According to r²SCAN, Co3 Ge5 Pr2 (Ibam) has an energy above hull of 11 meV/atom, a states at Fermi level of 0.52 per eV per atom, an unenhanced Sommerfeld coefficient of 12.3 mJ/(mol K²), a density of 7.97 g/cm³ and a net moment without 4f moments of 0.90 μB per formula unit.
At the PBEsol+DMFT level, C4 Si1 Ti2 V1 (P3m1) (-1.5% strain applied along the [11-20] axis) shows an electronic heat capacity coefficient γ of 8.152 mJ/(mol K²).
According to r²SCAN, Ag1 La2 N1 (Cmcm) has an energy above hull of 21 meV/atom, a cohesive energy of 4.76 eV/atom, a states at Fermi level of 0.68 per eV per atom, an unenhanced Sommerfeld coefficient of 6.40 mJ/(mol K²) and a density of 7.28 g/cm³.
At the PBEsol+DMFT level, the (11-20) surface of Rh3NiGa2 (P-3m1) (4.2 Å film) shows an electronic heat capacity coefficient γ of 27.972 mJ/(mol K²).
According to PBEsol+DMFT, Hf1 Mo3 Nb1 Ta1 (Cmm2) has an electronic heat capacity coefficient γ of 14.832 mJ/(mol K²).
According to r²SCAN, Cu2 Ge1 Hf1 (Cmcm) has an energy above hull of 93 meV/atom, a cohesive energy of 4.83 eV/atom, a states at Fermi level of 0.31 per eV per atom, an unenhanced Sommerfeld coefficient of 2.92 mJ/(mol K²), a density of 10.6 g/cm³ and a formation energy with spin-orbit coupling of -0.317 eV/atom.
At the r²SCAN level, Ba2B2O5 (barium pyroborate) (P21/c) shows an isochoric heat capacity (50 K) of 42.3 J/(mol K), an isochoric heat capacity (100 K) of 86.4 J/(mol K), an isochoric heat capacity (200 K) of 127.8 J/(mol K), an isochoric heat capacity (298 K) of 152.1 J/(mol K), an isochoric heat capacity (600 K) of 192.6 J/(mol K) and an isochoric heat capacity (1000 K) of 210.6 J/(mol K).
According to r²SCAN+U, Am1 Ce1 Li2 Mo4 O16 (P-4) has an energy above hull of 8 meV/atom, a states at Fermi level of 0.29 per eV per atom, an unenhanced Sommerfeld coefficient of 16.3 mJ/(mol K²) and a density of 5.52 g/cm³.